Task: estimate the LAK result for BaIrAlO6 (P312).
Answer: DOS near EF (about ±0.4 eV) 0.500 states/eV per atom